| Compound | Space group | Case | Method | Result |
|---|---|---|---|---|
| ScAl3N4 | Cm | electrons | HSE06+SOC | thermopower S with 1e+18 carriers/cm³ at 600 K -448 uV/K; thermopower S with 1e+19 carriers/cm³ at 600 K -256 uV/K; thermopower S with 1e+20 carriers/cm³ at 600 K -124 uV/K; thermopower S with 1e+21 carriers/cm³ at 600 K -103 uV/K |
| Tb4TeS3 | P63/mmc | - | r2SCAN+rVV10 | mass per unit volume 7.82 g/cm^3; energy relative to competing phases 0 meV/atom; electronic DOS g(EF) 0.32 per eV per atom |
| WRh5Zn4 | P4/mmm | - | DFT (r2SCAN) | elastic stiffness constant C11 315 GPa; elastic stiffness constant C12 146 GPa; elastic stiffness constant C13 195 GPa; elastic stiffness constant C33 247 GPa; elastic stiffness constant C44 134 GPa; elastic stiffness constant C66 108 GPa |
| LaPdGa | P-62m | - | DFT (r2SCAN) | intensity reflection coefficient at 450 nm 48 %; intensity reflection coefficient at 550 nm 55 %; intensity reflection coefficient at 633 nm 54 %; intensity reflection coefficient at 650 nm 53 % |
| CH4FrN3 | Pnma | - | r2SCAN+rVV10 | principal EFG component Vzz at the Fr site 2.71 ×10²¹ V/m²; quadrupole asymmetry parameter for francium 0.72; principal EFG component Vzz at the C site 2.92 ×10²¹ V/m²; quadrupole asymmetry parameter for carbon 0.55 |
| TiMn5Co6 | Immm | - | DFT (r2SCAN) | normalized volume derivative of the magnetic moment, (V/M)(dM/dV) 0.44; bulk modulus under hydrostatic loading 194 GPa |
| Ba2PtAg3Sn4 | P-4m2 | - | DFT (r2SCAN) | shortest Ag–Sn distance 2.74 Å; shortest Pt–Sn distance 2.74 Å; shortest Ba–Pt distance 3.65 Å |
| Li4SrN2 | I41/amd | - | DFT (PBEsol) | electron effective mass 0.27 m_0 |
| C22H18N4O2S2 | P-1 | - | r2SCAN+rVV10 | E_hull 194 meV/atom; cohesive energy of the solid 5.15 eV per atom; mass per unit volume 1.51 g/cm^3 |
| Pb2RuF8 | C2/m | - | DFT (r2SCAN) | E_hull 0.0 meV/atom; cohesive energy of the solid 4.06 eV per atom; mass per unit volume 6.21 g/cm^3; formation energy per atom including spin-orbit coupling -2.268 eV per atom |
| KTlPb2Br6 | R3 | - | DFT (LDA) | formation energy per atom -1.27 eV per atom |
| BaOs2O6 | P-31m | - | hybrid DFT (HSE06) | theoretical minimum direct energy gap 2.34 eV |